Simulation summary

When CaCu<sub>2</sub>O<sub>4</sub> [I4<sub>1</sub>/a] is calculated with r2SCAN shifted to the HSE06 gap, the long-wavelength refractive index is 2.57, the electronic part of the relative permittivity (ε<sub>el</sub>) is 6.60, the RI at 589 nm is 2.90, the birefringence Δn at long wavelengths is 0.542, the Δn at 589 nm is 0.724 and the energy at which direct absorption first reaches 1 per micrometre is 2.47 eV.
We ran r2SCAN+rVV10 shifted to the HSE06 gap on K<sub>2</sub>ThSe<sub>3</sub> [C2/m] and found that its long-wavelength refractive index is 2.20, its electronic part of the relative permittivity (ε<sub>el</sub>) is 4.85, its RI at 589 nm is 2.33, its birefringence Δn at long wavelengths is 0.092, its Δn at 589 nm is 0.122 and its Abbe's number is 12.
When TlVTeO<sub>6</sub> [P312] is calculated with r2SCAN shifted to the HSE06 gap, the long-wavelength refractive index is 2.25, the electronic part of the relative permittivity (ε<sub>el</sub>) is 5.08, the RI at 589 nm is 2.49, the birefringence Δn at long wavelengths is 0.027, the Δn at 589 nm is 0.083 and the energy at which direct absorption first reaches 1 per micrometre is 2.30 eV.
When LaZn<sub>3</sub>Sb<sub>3</sub> [P6<sub>3</sub>/mmc] is calculated with r2SCAN+rVV10 shifted to the HSE06 gap, the long-wavelength refractive index is 4.07, the electronic part of the relative permittivity (ε<sub>el</sub>) is 16.5, the RI at 589 nm is 4.85, the birefringence Δn at long wavelengths is 0.048, the Δn at 589 nm is 0.651 and the energy at which direct absorption first reaches 1 per micrometre is 0.71 eV.
We ran r2SCAN shifted to the HSE06 gap on GaRhS<sub>3</sub> [Pnma] and found that its long-wavelength refractive index is 2.72, its electronic part of the relative permittivity (ε<sub>el</sub>) is 7.42, its RI at 589 nm is 2.99, its birefringence Δn at long wavelengths is 0.222, its Δn at 589 nm is 0.273 and its energy at which direct absorption first reaches 1 per micrometre is 2.86 eV.
When AgPdSn<sub>2</sub>F<sub>11</sub> [C2/m] is calculated with r2SCAN shifted to the HSE06 gap, the long-wavelength refractive index is 1.57, the electronic part of the relative permittivity (ε<sub>el</sub>) is 2.47, the RI at 589 nm is 1.62, the birefringence Δn at long wavelengths is 0.062, the Δn at 589 nm is 0.103 and the energy at which direct absorption first reaches 1 per micrometre is 2.60 eV.
When K2SnS4 [C2/m] is calculated with r2SCAN+rVV10 shifted to the HSE06 gap, the long-wavelength refractive index is 2.06, the electronic part of the relative permittivity (ε<sub>el</sub>) is 4.24, the RI at 589 nm is 2.16, the birefringence Δn at long wavelengths is 0.233, the Δn at 589 nm is 0.242 and the Abbe's number is 12.
When BaCaMgAs<sub>2</sub> [Cmc2<sub>1</sub>] is calculated with r2SCAN+rVV10 shifted to the HSE06 gap, the long-wavelength refractive index is 2.84, the electronic part of the relative permittivity (ε<sub>el</sub>) is 8.07, the RI at 589 nm is 3.40, the birefringence Δn at long wavelengths is 0.070, the Δn at 589 nm is 0.178 and the energy at which direct absorption first reaches 1 per micrometre is 1.91 eV.
When CuFe<sub>5</sub>O<sub>8</sub> [F-43m] is calculated with r2SCAN+U shifted to the HSE06 gap, the long-wavelength refractive index is 2.78, the electronic part of the relative permittivity (ε<sub>el</sub>) is 7.75, the RI at 589 nm is 2.05, the energy at which direct absorption first reaches 1 per micrometre is 1.00 eV, the calculated excess of the optical onset over the energy gap is 0.22 eV and the energy at which direct absorption first reaches 10 per micrometre is 1.46 eV.
We ran r2SCAN+rVV10 shifted to the HSE06 gap on Pt(NH3)4Cl2·4NH3 [P21/c] and found that its long-wavelength refractive index is 1.60, its electronic part of the relative permittivity (ε<sub>el</sub>) is 2.56, its RI at 589 nm is 1.62, its birefringence Δn at long wavelengths is 0.006, its Δn at 589 nm is 0.005 and its Abbe's number is 49.
When C24H40O6 [P-1] is calculated with r2SCAN+rVV10 shifted to the HSE06 gap, the long-wavelength refractive index is 1.58, the electronic part of the relative permittivity (ε<sub>el</sub>) is 2.51, the RI at 589 nm is 1.60, the birefringence Δn at long wavelengths is 0.064, the Δn at 589 nm is 0.070 and the Abbe's number is 57.
We ran r2SCAN+rVV10 shifted to the HSE06 gap on C<sub>17</sub>H<sub>14</sub>Cu<sub>2</sub>I<sub>2</sub>NP [P-1] and found that its long-wavelength refractive index is 1.94, its electronic part of the relative permittivity (ε<sub>el</sub>) is 3.76, its RI at 589 nm is 2.02, its birefringence Δn at long wavelengths is 0.102, its Δn at 589 nm is 0.104 and its Abbe's number is 13.